Simulation summary

* monoclinic Mn2S4Ti in C2/m: r2SCAN rms displacement along one axis at 0 K (Mn) 0.050 Å, rms displacement along one axis at 0 K (Ti) 0.048 Å, rms displacement along one axis at 0 K (S) 0.051 Å
* Ag2GeO3 in P212121: r2SCAN rms displacement along one axis at 0 K (Ag) 0.046 Å, rms displacement along one axis at 0 K (Ge) 0.039 Å, rms displacement along one axis at 0 K (O) 0.062 Å
* rhombohedral CrMg2O8V3 in R-3: r²SCAN+U rms displacement along one axis at 0 K (Mg) 0.048 Å, rms displacement along one axis at 0 K (Cr) 0.036 Å, rms displacement along one axis at 0 K (V) 0.038 Å, rms displacement along one axis at 0 K (O) 0.051 Å
* tetragonal CoMg14MnO16 in P4/mmm: r²SCAN+U rms displacement along one axis at 0 K (Mg) 0.047 Å, rms displacement along one axis at 0 K (Co) 0.038 Å, rms displacement along one axis at 0 K (Mn) 0.039 Å, rms displacement along one axis at 0 K (O) 0.051 Å
* half-Heusler PtSnTi: r2SCAN rms displacement along one axis at 0 K (Ti) 0.041 Å, rms displacement along one axis at 0 K (Pt) 0.029 Å, rms displacement along one axis at 0 K (Sn) 0.033 Å
* CsZr2(AsO4)3 in R-3c: r2SCAN rms displacement along one axis at 0 K (Cs) 0.053 Å, rms displacement along one axis at 0 K (Zr) 0.034 Å, rms displacement along one axis at 0 K (As) 0.035 Å, rms displacement along one axis at 0 K (O) 0.066 Å
* PrNi2 in Fd-3m: r2SCAN rms displacement along one axis at 0 K (Pr) 0.038 Å, rms displacement along one axis at 0 K (Ni) 0.045 Å
* full-Heusler Fe2GeTi in Fm-3m: r2SCAN rms displacement along one axis at 0 K (Fe) 0.036 Å, rms displacement along one axis at 0 K (Ti) 0.037 Å, rms displacement along one axis at 0 K (Ge) 0.035 Å
* rhombohedral Be2O4Si in R-3: r2SCAN rms displacement along one axis at 0 K (Be) 0.057 Å, rms displacement along one axis at 0 K (Si) 0.038 Å, rms displacement along one axis at 0 K (O) 0.050 Å
* monoclinic BeGeNa2O4 in P21/c: r2SCAN rms displacement along one axis at 0 K (Na) 0.065 Å, rms displacement along one axis at 0 K (Be) 0.059 Å, rms displacement along one axis at 0 K (Ge) 0.035 Å, rms displacement along one axis at 0 K (O) 0.057 Å
* monoclinic ClH5Rb6 in C2/m: r²SCAN+rVV10 rms displacement along one axis at 0 K (Rb) 0.059 Å, rms displacement along one axis at 0 K (H) 0.178 Å, rms displacement along one axis at 0 K (Cl) 0.067 Å